First-principles data

Compound	Symmetry	Theory	Result	measured
Ti2SiP3	P-4m2	DFT (r2SCAN)	energy above the hull (EAH) 112 meV atom⁻¹; atomization energy per atom 4.86 eV atom⁻¹; density of states at the Fermi energy 0.26 per eV per atom; bare Sommerfeld coefficient 3.72 mJ/(mol K²); volumetric mass density 4.19 g cm⁻³	-
indium(III) selenide (In<sub>2</sub>Se<sub>3</sub>)	I4<sub>1</sub>md	r²SCAN+rVV10	vibrational entropy at 50 K 46.0 J/(mol K); vibrational entropy at 100 K 95.5 J/(mol K); vibrational entropy at 200 K 167.5 J/(mol K); vibrational entropy at 298 K 214.0 J/(mol K); vibrational entropy at 600 K 299.0 J/(mol K); vibrational entropy at 1000 K 362.5 J/(mol K)	In2Se3 (hexagonal): standard entropy = 195 J/(mol K)
Al<sub>2</sub>Au<sub>2</sub>LaMg	P-3m1	DFT (r2SCAN)	energy above the hull (EAH) 31 meV atom⁻¹; atomization energy per atom 3.98 eV atom⁻¹; density of states at the Fermi energy 0.49 per eV per atom; bare Sommerfeld coefficient 6.96 mJ/(mol K²); volumetric mass density 8.06 g cm⁻³; spin-orbit-corrected formation energy per atom -0.735 eV atom⁻¹	-
Al<sub>2</sub>Ga<sub>5</sub>Zn	P-1	DFT (r2SCAN)	energy above the hull (EAH) 117 meV atom⁻¹; atomization energy per atom 2.74 eV atom⁻¹; density of states at the Fermi energy 0.33 per eV per atom; bare Sommerfeld coefficient 6.24 mJ/(mol K²); volumetric mass density 5.80 g cm⁻³	-
Be2PoTe	I-42d	r²SCAN+rVV10, harmonic, at constant volume	r²SCAN-calculated harmonic lattice heat capacity C<sub>v</sub> at 298 K 83.6 J/(mol K)	-
NaCaIrH6	F-43m	DFT (r2SCAN)	isochoric heat capacity C<sub>V</sub> at T = 50 K 23.4 J/(mol K); isochoric heat capacity C<sub>V</sub> at T = 100 K 53.1 J/(mol K); isochoric heat capacity C<sub>V</sub> at T = 200 K 83.7 J/(mol K); isochoric heat capacity C<sub>V</sub> at T = 298 K 108.9 J/(mol K); isochoric heat capacity C<sub>V</sub> at T = 600 K 160.2 J/(mol K); isochoric heat capacity C<sub>V</sub> at T = 1000 K 191.7 J/(mol K)	-
dinickel boride (Ni<sub>2</sub>B)	Pnma	DFT (r2SCAN)	energy above the hull (EAH) 27 meV atom⁻¹; atomization energy per atom 5.43 eV atom⁻¹; density of states at the Fermi energy 0.56 per eV per atom; bare Sommerfeld coefficient 3.93 mJ/(mol K²); volumetric mass density 8.19 g cm⁻³	Ni2B (I4/mcm): density = 7.9 g/cm³ (298 K)
YIrZn	P-62m	DFT (r2SCAN)	energy above the hull (EAH) 20 meV atom⁻¹; atomization energy per atom 4.97 eV atom⁻¹; density of states at the Fermi energy 0.44 per eV per atom; bare Sommerfeld coefficient 3.15 mJ/(mol K²); volumetric mass density 10.16 g cm⁻³; spin-orbit-corrected formation energy per atom -0.706 eV atom⁻¹	-